Calculated properties

Compound  Symmetry  Theory  Result
trigonal SrMgIr₂Ga₂  P3̄m1, No. 164  DFT-r2SCAN  energy above the convex hull 23 meV/atom; cohesive energy E_c 4.48 eV/atom; density of states at the Fermi level 0.32 per eV per atom; bare electronic specific heat coefficient γ 4.56 mJ/(mol K²); mass density 8.98 g cm⁻³; SOC-corrected formation energy -0.561 eV/atom
orthorhombic Sr₂PtGa₃  Fmmm, No. 69  DFT-r2SCAN  energy above the convex hull 58 meV/atom; cohesive energy E_c 3.67 eV/atom; density of states at the Fermi level 0.55 per eV per atom; bare electronic specific heat coefficient γ 7.74 mJ/(mol K²); mass density 6.40 g cm⁻³; SOC-corrected formation energy -0.691 eV/atom
rhombohedral ScMg₈Au₆  R3̄, No. 148  DFT-r2SCAN  energy above the convex hull 35 meV/atom; cohesive energy E_c 3.11 eV/atom; density of states at the Fermi level 0.37 per eV per atom; bare electronic specific heat coefficient γ 13.1 mJ/(mol K²); mass density 7.80 g cm⁻³; SOC-corrected formation energy -0.587 eV/atom
monoclinic K₂CrRh₂S₆  C2/m, No. 12  DFT-r2SCAN  energy above the convex hull 35 meV/atom; cohesive energy E_c 4.00 eV/atom; density of states at the Fermi level 0.50 per eV per atom; bare electronic specific heat coefficient γ 13.1 mJ/(mol K²); mass density 3.70 g cm⁻³
rhombohedral Ca₂SnS  R3̄m, No. 166  r2SCAN+rVV10  energy above the convex hull 127 meV/atom; cohesive energy E_c 4.24 eV/atom; density of states at the Fermi level 0.17 per eV per atom; bare electronic specific heat coefficient γ 1.60 mJ/(mol K²); mass density 3.58 g cm⁻³; SOC-corrected formation energy -1.502 eV/atom
tetragonal Sr₂Au₃GaGe₄  P4̄m2, No. 115  DFT-r2SCAN  energy above the convex hull 27 meV/atom; cohesive energy E_c 3.72 eV/atom; density of states at the Fermi level 0.25 per eV per atom; bare electronic specific heat coefficient γ 5.8 mJ/(mol K²); mass density 8.73 g cm⁻³; SOC-corrected formation energy -0.512 eV/atom
tetragonal SrLaNb₂O₈  I4̄, No. 82  DFT-r2SCAN  energy above the convex hull 119 meV/atom; cohesive energy E_c 6.50 eV/atom; density of states at the Fermi level 0.59 per eV per atom; bare electronic specific heat coefficient γ 16.7 mJ/(mol K²); mass density 5.23 g cm⁻³
Y10CoZn3  P63/mmc  DFT-r2SCAN  energy above the convex hull 12 meV/atom; cohesive energy E_c 3.78 eV/atom; density of states at the Fermi level 0.72 per eV per atom; bare electronic specific heat coefficient γ 23.7 mJ/(mol K²); mass density 5.13 g cm⁻³
Y4TeSe2S  P2/m  DFT-r2SCAN  energy above the convex hull 60 meV/atom; cohesive energy E_c 5.27 eV/atom; density of states at the Fermi level 0.34 per eV per atom; bare electronic specific heat coefficient γ 6.32 mJ/(mol K²); mass density 5.66 g cm⁻³; SOC-corrected formation energy -1.924 eV/atom
tetragonal VMo₂O₆  P4₂/mnm, No. 136  r2SCAN+U  energy above the convex hull 14 meV/atom; density of states at the Fermi level 0.20 per eV per atom; bare electronic specific heat coefficient γ 4.14 mJ/(mol K²); mass density 5.70 g cm⁻³
monoclinic Rb₃Pb₂NpTe₆  C2/m, No. 12  r2SCAN+rVV10  energy above the convex hull 41 meV/atom; cohesive energy E_c 3.33 eV/atom; density of states at the Fermi level 0.40 per eV per atom; bare electronic specific heat coefficient γ 11.3 mJ/(mol K²); mass density 6.00 g cm⁻³; SOC-corrected formation energy -0.913 eV/atom
BiU2N2  I4/mmm  DFT-r2SCAN  energy above the convex hull 0.0 meV/atom; cohesive energy E_c 5.97 eV/atom; density of states at the Fermi level 0.58 per eV per atom; bare electronic specific heat coefficient γ 6.85 mJ/(mol K²); mass density 12.12 g cm⁻³; SOC-corrected formation energy -1.470 eV/atom
orthorhombic Ca₃Pt₂In  Immm, No. 71  DFT-r2SCAN  energy above the convex hull 104 meV/atom; cohesive energy E_c 4.13 eV/atom; density of states at the Fermi level 0.59 per eV per atom; bare electronic specific heat coefficient γ 8.40 mJ/(mol K²); mass density 7.09 g cm⁻³; SOC-corrected formation energy -0.757 eV/atom
orthorhombic ScZrIn₂  Cmmm, No. 65  DFT-r2SCAN  energy above the convex hull 10 meV/atom; cohesive energy E_c 4.11 eV/atom; density of states at the Fermi level 0.50 per eV per atom; bare electronic specific heat coefficient γ 4.68 mJ/(mol K²); mass density 6.87 g cm⁻³
SrCaRhSi  R3m  r2SCAN+rVV10  energy above the convex hull 80 meV/atom; cohesive energy E_c 4.29 eV/atom; density of states at the Fermi level 0.83 per eV per atom; bare electronic specific heat coefficient γ 7.80 mJ/(mol K²); mass density 3.67 g cm⁻³
monoclinic Ba₃PtIn  C2/m, No. 12  DFT-r2SCAN  energy above the convex hull 75 meV/atom; cohesive energy E_c 3.43 eV/atom; density of states at the Fermi level 0.69 per eV per atom; bare electronic specific heat coefficient γ 8.15 mJ/(mol K²); mass density 5.56 g cm⁻³; SOC-corrected formation energy -0.561 eV/atom
MnNi4  Immm  DFT-r2SCAN  energy above the convex hull 74 meV/atom; cohesive energy E_c 4.46 eV/atom; density of states at the Fermi level 0.69 per eV per atom; bare electronic specific heat coefficient γ 8.15 mJ/(mol K²); mass density 8.62 g cm⁻³
SrMg4Cu2  P42/mnm  DFT-r2SCAN  energy above the convex hull 45 meV/atom; cohesive energy E_c 2.41 eV/atom; density of states at the Fermi level 0.45 per eV per atom; bare electronic specific heat coefficient γ 7.42 mJ/(mol K²); mass density 3.37 g cm⁻³
monoclinic TiVMo₄  C2/m, No. 12  DFT-r2SCAN  energy above the convex hull 13 meV/atom; cohesive energy E_c 5.44 eV/atom; density of states at the Fermi level 0.65 per eV per atom; bare electronic specific heat coefficient γ 9.12 mJ/(mol K²); mass density 8.79 g cm⁻³
hexagonal ScRh₆Sb₄  P6̄m2, No. 187  DFT-r2SCAN  energy above the convex hull 86 meV/atom; cohesive energy E_c 4.82 eV/atom; density of states at the Fermi level 0.54 per eV per atom; bare electronic specific heat coefficient γ 14.1 mJ/(mol K²); mass density 9.77 g cm⁻³; SOC-corrected formation energy -0.554 eV/atom
monoclinic PdTiSe₄  P2/m, No. 10  r2SCAN+rVV10  energy above the convex hull 72 meV/atom; cohesive energy E_c 4.10 eV/atom; density of states at the Fermi level 0.25 per eV per atom; bare electronic specific heat coefficient γ 3.48 mJ/(mol K²); mass density 5.84 g cm⁻³
Ba2AgAl2  C2/c  DFT-r2SCAN  energy above the convex hull 67 meV/atom; cohesive energy E_c 3.05 eV/atom; density of states at the Fermi level 0.54 per eV per atom; bare electronic specific heat coefficient γ 6.35 mJ/(mol K²); mass density 4.61 g cm⁻³
tetragonal BaNb₇O₉  P4/mmm, No. 123  DFT-r2SCAN  energy above the convex hull 0.0 meV/atom; cohesive energy E_c 6.79 eV/atom; density of states at the Fermi level 0.21 per eV per atom; bare electronic specific heat coefficient γ 8.3 mJ/(mol K²); mass density 7.04 g cm⁻³
tetragonal Sr₂RhIr₃Ge₄  P4̄m2, No. 115  DFT-r2SCAN  energy above the convex hull 62 meV/atom; cohesive energy E_c 5.29 eV/atom; density of states at the Fermi level 0.44 per eV per atom; bare electronic specific heat coefficient γ 10.4 mJ/(mol K²); mass density 10.12 g cm⁻³; SOC-corrected formation energy -0.684 eV/atom